{"formula": "La1 N4 Os2 Sr1", "sg": "P4/mmm, no. 123", "xc": "a learned potential, harmonic, on a structure that the potential relaxed and DFT didn't", "upper-to-lower edge frequency ratio of the lowest phonon band gap (machine-learning potential, 1 if no gap)": 1.04, "zero-point energy from a machine-learned potential [meV atom⁻¹]": 63.0, "vibrational entropy at 298 K from a machine-learning potential [J/(mol K)]": 182.4}
{"formula": "As2 Ba1 Mg2", "sg": "I4/mmm, no. 139", "case": "element: Ba", "xc": "a learned potential, harmonic, on a structure that the potential relaxed and DFT didn't", "upper-to-lower edge frequency ratio of the lowest phonon band gap (machine-learning potential, 1 if no gap)": 1.15, "zero-point energy from a machine-learned potential [meV atom⁻¹]": 31.8, "vibrational entropy at 298 K from a machine-learning potential [J/(mol K)]": 174.5, "Ba-projected average phonon frequency ⟨ω⟩ (ML potential) [cm^-1]": 66, "rms displacement of Ba along one axis at 298 K from a machine-learned potential [Å]": 0.124}
{"formula": "Co3 Sb4 Ta3", "sg": "I4̄3d, no. 220", "case": "element: Sb", "xc": "a learned potential, harmonic, on a structure that the potential relaxed and DFT didn't", "upper-to-lower edge frequency ratio of the lowest phonon band gap (machine-learning potential, 1 if no gap)": 1.07, "zero-point energy from a machine-learned potential [meV atom⁻¹]": 30.0, "vibrational entropy at 298 K from a machine-learning potential [J/(mol K)]": 352, "Sb-projected average phonon frequency ⟨ω⟩ (ML potential) [cm^-1]": 155, "rms displacement of Sb along one axis at 298 K from a machine-learned potential [Å]": 0.070}
{"formula": "Gd1 H6 Mn1 Os1", "sg": "F4̄3m, no. 216", "case": "element: H", "xc": "a learned potential, harmonic, on a structure that the potential relaxed and DFT didn't", "upper-to-lower edge frequency ratio of the lowest phonon band gap (machine-learning potential, 1 if no gap)": 2.65, "zero-point energy from a machine-learned potential [meV atom⁻¹]": 143.8, "vibrational entropy at 298 K from a machine-learning potential [J/(mol K)]": 139.5, "H-projected average phonon frequency ⟨ω⟩ (ML potential) [cm^-1]": 1099, "rms displacement of H along one axis at 298 K from a machine-learned potential [Å]": 0.157}
{"formula": "Ag3BiS3", "sg": "P-1", "xc": "PET-MAD, harmonic, on a structure that the potential relaxed and DFT didn't", "upper-to-lower edge frequency ratio of the lowest phonon band gap (machine-learning potential, 1 if no gap)": 1.12, "zero-point energy from a machine-learned potential [meV atom⁻¹]": 24.5, "vibrational entropy at 298 K from a machine-learning potential [J/(mol K)]": 310.8}
{"formula": "PdCuBe2", "sg": "Fm-3m", "case": "element: Pd", "xc": "PET-MAD, harmonic (on a structure that the potential relaxed and DFT didn't)", "upper-to-lower edge frequency ratio of the lowest phonon band gap (machine-learning potential, 1 if no gap)": 1.91, "zero-point energy from a machine-learned potential [meV atom⁻¹]": 51.1, "vibrational entropy at 298 K from a machine-learning potential [J/(mol K)]": 97.6, "harmonic heat capacity at 298 K by a learned potential [J/(mol K)]": 84.0, "Pd-projected average phonon frequency ⟨ω⟩ (ML potential) [cm^-1]": 131, "rms displacement of Pd along one axis at 298 K from a machine-learned potential [Å]": 0.081}
{"formula": "C4 Cu1 Na3", "sg": "R3m, no. 160", "xc": "a learned potential, harmonic, on a structure that the potential relaxed and DFT didn't", "upper-to-lower edge frequency ratio of the lowest phonon band gap (machine-learning potential, 1 if no gap)": 1.04, "zero-point energy from a machine-learned potential [meV atom⁻¹]": 67.0, "vibrational entropy at 298 K from a machine-learning potential [J/(mol K)]": 227.2}
{"formula": "ZrCoH3", "sg": "Cmcm", "case": "element: H", "xc": "a learned potential, harmonic, on a structure that the potential relaxed and DFT didn't", "upper-to-lower edge frequency ratio of the lowest phonon band gap (machine-learning potential, 1 if no gap)": 3.57, "zero-point energy from a machine-learned potential [meV atom⁻¹]": 140.8, "vibrational entropy at 298 K from a machine-learning potential [J/(mol K)]": 65.0, "H-projected average phonon frequency ⟨ω⟩ (ML potential) [cm^-1]": 1142, "rms displacement of H along one axis at 298 K from a machine-learned potential [Å]": 0.131}
{"formula": "BaLaBiSeS3", "sg": "Pnma", "xc": "a learned potential, harmonic, on a structure that the potential relaxed and DFT didn't", "upper-to-lower edge frequency ratio of the lowest phonon band gap (machine-learning potential, 1 if no gap)": 1.13, "zero-point energy from a machine-learned potential [meV atom⁻¹]": 27.6, "vibrational entropy at 298 K from a machine-learning potential [J/(mol K)]": 263.2}
{"formula": "Ba3 Bi2", "sg": "P3̄m1, no. 164", "case": "element: Ba", "xc": "PET-MAD, harmonic (on a structure that the potential relaxed and DFT didn't)", "upper-to-lower edge frequency ratio of the lowest phonon band gap (machine-learning potential, 1 if no gap)": 1, "zero-point energy from a machine-learned potential [meV atom⁻¹]": 13.1, "vibrational entropy at 298 K from a machine-learning potential [J/(mol K)]": 268.5, "harmonic heat capacity at 298 K by a learned potential [J/(mol K)]": 123.5, "Ba-projected average phonon frequency ⟨ω⟩ (ML potential) [cm^-1]": 74, "rms displacement of Ba along one axis at 298 K from a machine-learned potential [Å]": 0.129}
{"formula": "In2 Li2 S5 Zn1", "sg": "P1̄, no. 2", "case": "element: Zn", "xc": "PET-MAD, harmonic (on a structure that the potential relaxed and DFT didn't)", "upper-to-lower edge frequency ratio of the lowest phonon band gap (machine-learning potential, 1 if no gap)": 1, "zero-point energy from a machine-learned potential [meV atom⁻¹]": 33.3, "vibrational entropy at 298 K from a machine-learning potential [J/(mol K)]": 325, "harmonic heat capacity at 298 K by a learned potential [J/(mol K)]": 232, "Zn-projected average phonon frequency ⟨ω⟩ (ML potential) [cm^-1]": 96}
{"formula": "Ag1 Be1 Sc2", "sg": "Fm3̄m, no. 225", "xc": "a learned potential, harmonic, on a structure that the potential relaxed and DFT didn't", "upper-to-lower edge frequency ratio of the lowest phonon band gap (machine-learning potential, 1 if no gap)": 1.18, "zero-point energy from a machine-learned potential [meV atom⁻¹]": 35.5, "vibrational entropy at 298 K from a machine-learning potential [J/(mol K)]": 128.8}